Calculated properties

AlNiSc₂ (Pmm2) by r²SCAN -> quadrupole coupling size (Al) 4.12 MHz, highest NQR line (Al) 1.22 MHz
AlAu₂Sr (Pnma) by r²SCAN -> quadrupole coupling size (Al) 7.33 MHz, highest NQR line (Al) 2.20 MHz
CaCu4Zn4 (I4/m) by r²SCAN -> quadrupole coupling size (Cu) 13.3 MHz, highest NQR line (Cu) 6.87 MHz, field gradient Vzz (Zn) 7.91 ×10²¹ V/m², field gradient's asymmetry (Zn) 0.08, quadrupole coupling size (Zn) 23.3 MHz, highest NQR line (Zn) 6.99 MHz
MnRbBr₂F (P4/mmm) by r2SCAN+U+rVV10 -> quadrupole coupling size (Mn) 56.0 MHz, highest NQR line (Mn) 16.8 MHz, field gradient Vzz (Br) 18.3 ×10²¹ V/m², field gradient's asymmetry (Br) 0.37, quadrupole coupling size (Br) 136 MHz, highest NQR line (Br) 69.8 MHz
FeCaSrBaO₆ (F-43m) by r2SCAN+U -> quadrupole coupling size (O) 3.84 MHz, highest NQR line (O) 1.13 MHz
CoSrGe (P4/nmm) by r2SCAN+rVV10 -> quadrupole coupling size (Co) 14.2 MHz, highest NQR line (Co) 2.75 MHz, field gradient Vzz (Ge) 5.57 ×10²¹ V/m², field gradient's asymmetry (Ge) 0.13, quadrupole coupling size (Ge) 26.4 MHz, highest NQR line (Ge) 4.39 MHz
TiIn₂SrF₈ (P2/m) by r2SCAN+U+rVV10 -> quadrupole coupling size (In) 146 MHz, highest NQR line (In) 24.1 MHz, field gradient Vzz (Ti) -5.77 ×10²¹ V/m², field gradient's asymmetry (Ti) 0.96, quadrupole coupling size (Ti) 34.5 MHz, highest NQR line (Ti) 6.65 MHz
In₂Sr₃Ge (Cmcm) by r²SCAN -> quadrupole coupling size (Ge) 32.0 MHz, highest NQR line (Ge) 5.25 MHz
Mg₂LaCa (P4/mmm) by r²SCAN -> quadrupole coupling size (La) 4.73 MHz, highest NQR line (La) 1.01 MHz, field gradient Vzz (Mg) 0.12 ×10²¹ V/m², field gradient's asymmetry (Mg) 0.74, quadrupole coupling size (Mg) 0.559 MHz, highest NQR line (Mg) 0.154 MHz
Ba4GeSI2 (P2/m) by r2SCAN+rVV10 -> quadrupole coupling size (S) 2.46 MHz, highest NQR line (S) 1.25 MHz
Ta₂Ac₃N₅S₂ (I4/mmm) by r²SCAN -> quadrupole coupling size (S) 5.14 MHz, highest NQR line (S) 2.57 MHz
NbO2Cl (Pnma) by r2SCAN+rVV10 -> quadrupole coupling size (Cl) 23.5 MHz, highest NQR line (Cl) 12.2 MHz
GaCo₂La (Pmma) by r²SCAN -> quadrupole coupling size (Ga) 11.5 MHz, highest NQR line (Ga) 6.03 MHz
AlCoMnSi (Pmmm) by r²SCAN -> quadrupole coupling size (Co) 16.8 MHz, highest NQR line (Co) 3.58 MHz, field gradient Vzz (Al) 1.09 ×10²¹ V/m², field gradient's asymmetry (Al) 0.66, quadrupole coupling size (Al) 3.86 MHz, highest NQR line (Al) 1.08 MHz
Co₂NiRb₂S₄ (Fmmm) by r²SCAN -> quadrupole coupling size (Ni) 46.2 MHz, highest NQR line (Ni) 24.6 MHz, field gradient Vzz (Co) 9.28 ×10²¹ V/m², field gradient's asymmetry (Co) 0.94, quadrupole coupling size (Co) 94.2 MHz, highest NQR line (Co) 18.3 MHz
VTaMgO₆ (P4₂nm) by r²SCAN -> quadrupole coupling size (Ta) 421 MHz, highest NQR line (Ta) 87.7 MHz, field gradient Vzz (V) 1.61 ×10²¹ V/m², field gradient's asymmetry (V) 0.32, quadrupole coupling size (V) 2.02 MHz, highest NQR line (V) 0.429 MHz